PET-OMAD-S (machine-learned potential) gives Na3SbSe3 [P213] a volume of the conventional unit cell of 704.1 Å³ and a number of formula units Z of 4.

r²SCAN gives Cu2GeO5 [Pnma] a volume of the conventional unit cell (Z = 4) of 374.1 Å³.

r²SCAN predicts that CeCuS3Tl [Cmcm] has a volume of the conventional unit cell of 583.4 Å³ and a number of atoms in the cell of 24.

PBE predicts that RhSr [Cmcm] has a volume of the conventional unit cell (8 atoms) of 224.8 Å³.

EAM (force field) predicts that AlCu [P-6m2] (remark: doubtful: it relaxed to a cell whose proportions differ from the given one's by over 8%) has a volume of the conventional unit cell of 28.66 Å³, a number of atoms in the cell of 2 and a volume per atom of 14.33 Å³.

PBE predicts that FeNi2O6P [R3] has a volume of the conventional unit cell (hexagonal axes) of 274.4 Å³ and a number of atoms in the cell of 30.

PBE gives HfLi2Se6W [R3] a volume of the conventional unit cell (hexagonal axes) of 675.1 Å³, a number of atoms in the cell of 30 and a volume per atom of 22.50 Å³.

r²SCAN+rVV10 gives RbSe5U2 [Immm] a volume of the conventional unit cell of 453.3 Å³ and a number of formula units Z of 2.

r²SCAN+SOC gives HgPb2SSe2 [P3m1] a volume of the conventional unit cell of 206.0 Å³, a number of atoms in the cell of 6 and a volume per atom of 34.33 Å³.

r²SCAN predicts that AgNaSe [Cmme] (remark: doubtful: it relaxed to a cell whose proportions differ from the given one's by over 8%) has a volume of the conventional unit cell (Z = 4) of 326.8 Å³.

HSEsol predicts that Mg5AgIn [P4/mmm] has a volume of the conventional unit cell of 152.1 Å³ and a number of formula units Z of 1.

MS-B86bl predicts that IrNi [I41/amd] has a volume of the conventional unit cell (8 atoms) of 97.77 Å³.

r²SCAN+rVV10 gives Ag12In11PdSe36Zn12 [Cm] a volume of the conventional unit cell of 3684 Å³ and a number of atoms in the cell of 144.

r²SCAN+rVV10 predicts that As2Sr4Te [I-42d] has a volume of the conventional unit cell (28 atoms) of 881.2 Å³ and a volume per atom of 31.47 Å³.

BLYP gives OsB [P-6m2] a volume of the conventional unit cell of 21.95 Å³ and a number of atoms in the cell of 2.

HSE12s gives platinum digermanide (PtGe2) [Pnnm] a volume of the conventional unit cell (6 atoms) of 104.8 Å³.

r²SCAN predicts that Al5Mn [R-3c] has a volume of the conventional unit cell (hexagonal axes) of 538.2 Å³, a number of formula units Z of 6 and a volume per atom of 14.95 Å³.

MACE-MPA-0 (machine-learned potential) gives AsBaO3 [Fm-3m] a volume of the conventional unit cell of 549.4 Å³ and a number of atoms in the cell of 40.

PBEsol gives ZrNb2Si3O12 [P1] a volume of the conventional unit cell (18 atoms) of 284.8 Å³.

PBEsol gives Cd4S2SeTe [P-4m2] a volume of the conventional unit cell of 221.9 Å³ and a number of formula units Z of 1.

HSE06 gives Rb4AuI2Cl [P-1] a volume of the conventional unit cell of 745.9 Å³, a number of formula units Z of 2 and a volume per atom of 46.62 Å³.

r²SCAN+rVV10 gives rubidium calcium fluoride (RbCaF3) [Pm-3m] a volume of the conventional unit cell of 86.70 Å³ and a number of atoms in the cell of 5.

r²SCAN+rVV10 predicts that Bi3NbO5 [P-1] has a volume of the conventional unit cell of 1291 Å³ and a number of atoms in the cell of 72.

PET-OMat-S (machine-learned potential) predicts that InS4Tl3 [I422] has a volume of the conventional unit cell (Z = 2) of 435.7 Å³.